{"compound": "monoclinic SrOHF", "space_group": "Cm", "method": "r2SCAN+rVV10", "unit-cell volume [Å³]": 292.3, "number of atoms in the cell": 24}
{"compound": "TiCo2Ga3", "space_group": "Cmcm", "method": "PBEsol", "conventional cell volume (24 atoms) [Å³]": 326.7}
{"compound": "orthorhombic Pb₂BaTe₃", "space_group": "Immm", "method": "PBEsol", "unit cell volume [Å³]": 435.5, "number of formula units Z": 2}
{"compound": "4H-Ge", "space_group": "P63/mmc", "method": "PET-OMat-S (machine-learned potential)", "unit cell volume [Å³]": 191.8, "number of atoms in the cell": 8}
{"compound": "NiCu5Al4", "space_group": "P3m1", "method": "r²SCAN", "volume of the conventional unit cell [Å³]": 129.6, "number of formula units Z": 1}
{"compound": "monoclinic SiGe₄C₇", "space_group": "Cm", "method": "r²SCAN", "volume of the unit cell (24 atoms) [Å³]": 286.5}
{"compound": "CuN3", "space_group": "I41/a", "method": "PBEsol", "cell volume [Å³]": 425.3, "number of atoms in the cell": 32}
{"compound": "cubic RuLuNaH₆", "space_group": "F-43m", "method": "AM05", "cell volume V (Z = 4) [Å³]": 321.9}
{"compound": "tetragonal Sn₂TlBr₅", "space_group": "I4/mcm", "method": "r²SCAN", "cell volume V [Å³]": 1036, "number of atoms in the cell": 32}
{"compound": "rhombohedral Ca₂N", "space_group": "R-3m", "method": "vdW-DF3-opt2", "unit cell volume (hexagonal axes, Z = 3) [Å³]": 209.2}
{"compound": "monoclinic HfAgF₆", "space_group": "C2/m", "method": "r2SCAN+rVV10", "unit cell volume (Z = 2) [Å³]": 277.0}
{"compound": "cubic GaPt", "space_group": "Pm-3m", "method": "HSE06", "cell volume V (Z = 1) [Å³]": 29.71}
{"compound": "ErVO4", "space_group": "I41/a", "method": "r²SCAN", "cell volume V (24 atoms) [Å³]": 275.5, "volume per atom [Å³]": 11.48}
{"compound": "cubic PbAu₇", "space_group": "Fm-3m", "method": "WC", "unit-cell volume (Z = 4) [Å³]": 582.3}
{"compound": "rhombohedral CaSrNI", "space_group": "R-3m", "method": "LDA", "unit cell volume (hexagonal axes) [Å³]": 553.1, "number of formula units Z": 6}
{"compound": "α-WO₃", "space_group": "P4/ncc", "method": "r2SCAN-L", "unit cell volume (16 atoms) [Å³]": 218.1, "volume per atom [Å³]": 13.63}
{"compound": "trigonal K₂Ge₂Si₂O₇", "space_group": "P-3m1", "method": "SevenNet-0 (machine-learned potential)", "volume of the unit cell [Å³]": 202.7, "number of atoms in the cell": 13, "volume per atom [Å³]": 15.59}
{"compound": "monoclinic Al₂YN₃", "space_group": "Cm", "method": "PBE", "unit cell volume [Å³]": 308.2, "number of formula units Z": 4, "volume per atom [Å³]": 12.84}
{"compound": "CaPbMo2O8", "space_group": "I-4", "method": "PBEsol", "volume of the unit cell (24 atoms) [Å³]": 329.1}
{"compound": "Lu2Ta3N4", "space_group": "I4/mmm", "method": "r²SCAN", "cell volume V [Å³]": 226.1, "number of atoms in the cell": 18}
{"compound": "tetragonal Cd₄MgSe₂Te₃", "space_group": "I-4m2", "method": "r²SCAN", "cell volume V [Å³]": 639.2, "number of formula units Z": 2}
{"compound": "Mg3SrO4", "space_group": "Cmmm", "method": "MACE-MPA-0 (machine-learned potential)", "cell volume V (Z = 2) [Å³]": 186.1, "volume per atom [Å³]": 11.63}
{"compound": "tetragonal AuCs₂PCl₆", "space_group": "P4/mmm", "method": "r²SCAN", "volume of the unit cell (10 atoms) [Å³]": 276.7, "volume per atom [Å³]": 27.67}
{"compound": "tetragonal AlGaCu₂S₄", "space_group": "I-4", "method": "PBE", "conventional cell volume [Å³]": 303.7, "number of formula units Z": 2}
{"compound": "cubic GaPtTiLi", "space_group": "F-43m", "method": "HSE06", "unit cell volume (16 atoms) [Å³]": 225.0, "volume per atom [Å³]": 14.06}
{"compound": "tetragonal ZrCrCs₂N₄", "space_group": "I-4", "method": "PBE", "unit-cell volume (16 atoms) [Å³]": 330.7, "volume per atom [Å³]": 20.67}
{"compound": "trigonal TiYSbO₆", "space_group": "P312", "method": "r2SCANh", "unit cell volume [Å³]": 111.6, "number of atoms in the cell": 9}
{"compound": "rhombohedral Pt₃NiAs₈", "space_group": "R-3", "method": "PBEsol", "cell volume V (hexagonal axes, Z = 3) [Å³]": 623.2}
{"compound": "tetragonal CuNaO", "space_group": "I4/mmm", "method": "PBE", "unit cell volume (24 atoms) [Å³]": 376.2}
{"compound": "Pd5Al", "space_group": "P4/mmm", "method": "r²SCAN", "cell volume [Å³]": 87.84, "number of atoms in the cell": 6}
{"compound": "orthorhombic InS", "method": "PBEsol", "cell volume [Å³]": 184.6, "number of formula units Z": 4}
{"compound": "monoclinic C₂₀H₁₂CuN₂O₄", "space_group": "C2/c", "method": "r2SCAN+rVV10", "unit cell volume (Z = 4) [Å³]": 1532, "volume per atom [Å³]": 9.820}